Task: estimate the r²SCAN result for orthorhombic YMo2Fe10 (Immm).
Answer: E_above_hull 65 meV/atom, cohesion energy 4.71 eV atom⁻¹, density of states at the Fermi level 0.58 per eV per atom, unrenormalised electronic heat capacity coefficient 17.7 mJ/(mol K²) and D_calc 7.85 g/cm^3
Experimentally, YMo2Fe10 (ThMn12 type, I4/mmm) has a density of 7.9733 g/cm³ (theoretical density from lattice constants).

Task: estimate the r²SCAN result for monoclinic Ba2AuSn2 (C2/m).
Answer: E_above_hull 36 meV/atom, cohesion energy 3.59 eV atom⁻¹, density of states at the Fermi level 0.65 per eV per atom, unrenormalised electronic heat capacity coefficient 7.70 mJ/(mol K²), D_calc 6.76 g/cm^3 and ΔEf with SOC -0.792 eV atom⁻¹

Task: estimate the r²SCAN result for CaNi2Si2 (I4/mmm).
Answer: E_above_hull 0.0 meV/atom, cohesion energy 4.80 eV atom⁻¹, density of states at the Fermi level 0.54 per eV per atom, unrenormalised electronic heat capacity coefficient 6.35 mJ/(mol K²) and D_calc 4.69 g/cm^3

Task: estimate the r²SCAN result for monoclinic CaPd2Si3 (C2/m).
Answer: E_above_hull 117 meV/atom, cohesion energy 4.61 eV atom⁻¹, density of states at the Fermi level 0.30 per eV per atom, unrenormalised electronic heat capacity coefficient 4.26 mJ/(mol K²) and D_calc 5.55 g/cm^3

Q: What does r²SCAN give for tetragonal HfPt7Si2 (I4/mmm)?
A: The E_above_hull is 5 meV/atom, the cohesion energy is 6.50 eV atom⁻¹, the density of states at the Fermi level is 0.22 per eV per atom, the unrenormalised electronic heat capacity coefficient is 5.1 mJ/(mol K²), the D_calc is 16.94 g/cm^3 and the ΔEf with SOC is -0.911 eV atom⁻¹.

Task: estimate the r²SCAN result for hexagonal V4ZnC2As (P-6m2).
Answer: E_above_hull 54 meV/atom, cohesion energy 5.29 eV atom⁻¹, density of states at the Fermi level 0.50 per eV per atom, unrenormalised electronic heat capacity coefficient 9.36 mJ/(mol K²) and D_calc 6.45 g/cm^3

Q: What does r²SCAN give for tetragonal La2Rh3AuSn4 (P-4m2)?
A: The E_above_hull is 33 meV/atom, the cohesion energy is 4.83 eV atom⁻¹, the density of states at the Fermi level is 0.66 per eV per atom, the unrenormalised electronic heat capacity coefficient is 15.5 mJ/(mol K²), the D_calc is 9.30 g/cm^3 and the ΔEf with SOC is -0.764 eV atom⁻¹.

Task: estimate the r²SCAN result for Ta3Nb7 (C2/m).
Answer: E_above_hull 5 meV/atom, cohesion energy 6.89 eV atom⁻¹, density of states at the Fermi level 1.33 per eV per atom, unrenormalised electronic heat capacity coefficient 31.4 mJ/(mol K²), D_calc 10.99 g/cm^3 and ΔEf with SOC -0.002 eV atom⁻¹
Experimentally, Nb0.7Ta0.3 (alloy, Im-3m) has a Sommerfeld coefficient of 6.75 mJ/(mol K²).

Q: What does r²SCAN give for orthorhombic SrAg2In2 (Pnma)?
A: The E_above_hull is 25 meV/atom, the cohesion energy is 2.81 eV atom⁻¹, the density of states at the Fermi level is 0.50 per eV per atom, the unrenormalised electronic heat capacity coefficient is 5.85 mJ/(mol K²) and the D_calc is 7.02 g/cm^3.

Q: What does r²SCAN give for tetragonal Hf2VFe5B2 (P4/mbm)?
A: The E_above_hull is 182 meV/atom, the cohesion energy is 5.59 eV atom⁻¹, the density of states at the Fermi level is 0.36 per eV per atom, the unrenormalised electronic heat capacity coefficient is 8.6 mJ/(mol K²), the D_calc is 10.55 g/cm^3 and the ΔEf with SOC is -0.283 eV atom⁻¹.

Task: estimate the r²SCAN result for trigonal CaLaNi2As2 (P-3m1).
Answer: E_above_hull 14 meV/atom, cohesion energy 4.56 eV atom⁻¹, density of states at the Fermi level 0.29 per eV per atom, unrenormalised electronic heat capacity coefficient 4.02 mJ/(mol K²) and D_calc 6.21 g/cm^3

Q: What does r²SCAN give for SrZnIn3 (Cmcm)?
A: The E_above_hull is 0.0 meV/atom, the cohesion energy is 2.51 eV atom⁻¹, the density of states at the Fermi level is 0.27 per eV per atom, the unrenormalised electronic heat capacity coefficient is 3.15 mJ/(mol K²) and the D_calc is 6.36 g/cm^3.

Task: estimate the r²SCAN result for Ca2Cu4Ga3Si (P-4m2).
Answer: E_above_hull 50 meV/atom, cohesion energy 3.62 eV atom⁻¹, density of states at the Fermi level 0.39 per eV per atom, unrenormalised electronic heat capacity coefficient 9.2 mJ/(mol K²) and D_calc 5.57 g/cm^3

Task: estimate the r²SCAN result for orthorhombic CaCu3Ge (Cmcm).
Answer: E_above_hull 105 meV/atom, cohesion energy 3.73 eV atom⁻¹, density of states at the Fermi level 0.43 per eV per atom, unrenormalised electronic heat capacity coefficient 5.10 mJ/(mol K²) and D_calc 6.02 g/cm^3

Q: What does r²SCAN give for tetragonal SrRhPdGe2 (P4/nmm)?
A: The E_above_hull is 30 meV/atom, the cohesion energy is 4.58 eV atom⁻¹, the density of states at the Fermi level is 0.35 per eV per atom, the unrenormalised electronic heat capacity coefficient is 4.20 mJ/(mol K²) and the D_calc is 7.64 g/cm^3.

Q: What does r²SCAN give for orthorhombic NbNiRh (Amm2)?
A: The E_above_hull is 41 meV/atom, the cohesion energy is 5.87 eV atom⁻¹, the density of states at the Fermi level is 0.52 per eV per atom, the unrenormalised electronic heat capacity coefficient is 3.69 mJ/(mol K²) and the D_calc is 10.04 g/cm^3.

Task: estimate the r²SCAN result for monoclinic La3CoC4 (C2/m).
Answer: E_above_hull 0.0 meV/atom, cohesion energy 6.19 eV atom⁻¹, density of states at the Fermi level 0.19 per eV per atom, unrenormalised electronic heat capacity coefficient 3.52 mJ/(mol K²) and D_calc 6.39 g/cm^3

Q: What does r²SCAN give for orthorhombic Ti6TaRh5 (Immm)?
A: The E_above_hull is 18 meV/atom, the cohesion energy is 5.97 eV atom⁻¹, the density of states at the Fermi level is 0.67 per eV per atom, the unrenormalised electronic heat capacity coefficient is 19.0 mJ/(mol K²), the D_calc is 9.06 g/cm^3 and the ΔEf with SOC is -0.696 eV atom⁻¹.

Task: estimate the r2SCAN+rVV10 result for monoclinic K3NaU2S6 (C2/m).
Answer: E_above_hull 0.0 meV/atom, cohesion energy 4.61 eV atom⁻¹, density of states at the Fermi level 0.16 per eV per atom, unrenormalised electronic heat capacity coefficient 4.4 mJ/(mol K²), D_calc 4.28 g/cm^3 and ΔEf with SOC -1.748 eV atom⁻¹

Task: estimate the r²SCAN result for rhombohedral ZrPd12Au6 (R-3).
Answer: E_above_hull 0.0 meV/atom, cohesion energy 4.24 eV atom⁻¹, density of states at the Fermi level 0.39 per eV per atom, unrenormalised electronic heat capacity coefficient 17.3 mJ/(mol K²), D_calc 13.97 g/cm^3 and ΔEf with SOC -0.277 eV atom⁻¹

Task: estimate the r²SCAN result for L11 CoPt (R-3m).
Answer: E_above_hull 87 meV/atom, cohesion energy 5.25 eV atom⁻¹, density of states at the Fermi level 0.87 per eV per atom, unrenormalised electronic heat capacity coefficient 4.12 mJ/(mol K²), D_calc 15.75 g/cm^3 and ΔEf with SOC -0.045 eV atom⁻¹
When CoPt (P4/mmm) is measured, the formation enthalpy is -26.8 kJ/mol (ordered). When CoPt (P4/mmm) is measured, the density is 15.5 g/cm³ (equiatomic permanent-magnet alloy).

Q: What does r²SCAN give for SrLaSn6 (P4/mmm)?
A: The E_above_hull is 39 meV/atom, the cohesion energy is 3.63 eV atom⁻¹, the density of states at the Fermi level is 0.49 per eV per atom, the unrenormalised electronic heat capacity coefficient is 9.20 mJ/(mol K²), the D_calc is 6.96 g/cm^3 and the ΔEf with SOC is -0.468 eV atom⁻¹.

Task: estimate the r²SCAN result for tetragonal Ba2Ir4Sn3Sb (P-4m2).
Answer: E_above_hull 59 meV/atom, cohesion energy 5.00 eV atom⁻¹, density of states at the Fermi level 0.54 per eV per atom, unrenormalised electronic heat capacity coefficient 12.6 mJ/(mol K²), D_calc 10.87 g/cm^3 and ΔEf with SOC -0.489 eV atom⁻¹

Task: estimate the r²SCAN result for orthorhombic CrIrP (Pnma).
Answer: E_above_hull 0.0 meV/atom, cohesion energy 5.24 eV atom⁻¹, density of states at the Fermi level 0.05 per eV per atom, unrenormalised electronic heat capacity coefficient 0.39 mJ/(mol K²), D_calc 11.13 g/cm^3 and ΔEf with SOC -0.560 eV atom⁻¹

Task: estimate the r²SCAN result for Ca3Pt3Al (Cmcm).
Answer: E_above_hull 23 meV/atom, cohesion energy 4.87 eV atom⁻¹, density of states at the Fermi level 0.39 per eV per atom, unrenormalised electronic heat capacity coefficient 6.44 mJ/(mol K²), D_calc 7.93 g/cm^3 and ΔEf with SOC -1.002 eV atom⁻¹

Task: estimate the r²SCAN result for Ni4PdAlP (P4/mmm).
Answer: E_above_hull 0.0 meV/atom, cohesion energy 4.81 eV atom⁻¹, density of states at the Fermi level 0.16 per eV per atom, unrenormalised electronic heat capacity coefficient 2.59 mJ/(mol K²) and D_calc 7.97 g/cm^3

Task: estimate the r2SCAN+rVV10 result for rhombohedral La2SbAs (R-3m).
Answer: E_above_hull 16 meV/atom, cohesion energy 5.24 eV atom⁻¹, density of states at the Fermi level 0.06 per eV per atom, unrenormalised electronic heat capacity coefficient 0.60 mJ/(mol K²), D_calc 6.15 g/cm^3 and ΔEf with SOC -1.665 eV atom⁻¹

Q: What does r²SCAN give for LaAu3 (Fm-3m)?
A: The E_above_hull is 69 meV/atom, the cohesion energy is 4.25 eV atom⁻¹, the density of states at the Fermi level is 0.25 per eV per atom, the unrenormalised electronic heat capacity coefficient is 2.36 mJ/(mol K²), the D_calc is 13.53 g/cm^3 and the ΔEf with SOC is -0.682 eV atom⁻¹.

Task: estimate the r²SCAN result for orthorhombic Nb13W3 (Amm2).
Answer: E_above_hull 11 meV/atom, cohesion energy 6.73 eV atom⁻¹, density of states at the Fermi level 1.18 per eV per atom, unrenormalised electronic heat capacity coefficient 44.5 mJ/(mol K²), D_calc 10.41 g/cm^3 and ΔEf with SOC -0.005 eV atom⁻¹

Task: estimate the r²SCAN result for RhPd12Ag3 (P4/mmm).
Answer: E_above_hull 27 meV/atom, cohesion energy 3.95 eV atom⁻¹, density of states at the Fermi level 0.98 per eV per atom, unrenormalised electronic heat capacity coefficient 37.1 mJ/(mol K²) and D_calc 11.56 g/cm^3

Q: What does r²SCAN give for orthorhombic In2RhS4 (Imma)?
A: The E_above_hull is 45 meV/atom, the cohesion energy is 3.82 eV atom⁻¹, the density of states at the Fermi level is 0.29 per eV per atom, the unrenormalised electronic heat capacity coefficient is 4.83 mJ/(mol K²) and the D_calc is 5.13 g/cm^3.

Q: What does r²SCAN give for tetragonal La8SnGe5 (I-4)?
A: The E_above_hull is 10 meV/atom, the cohesion energy is 4.82 eV atom⁻¹, the density of states at the Fermi level is 0.03 per eV per atom, the unrenormalised electronic heat capacity coefficient is 0.8 mJ/(mol K²), the D_calc is 6.22 g/cm^3 and the ΔEf with SOC is -0.959 eV atom⁻¹.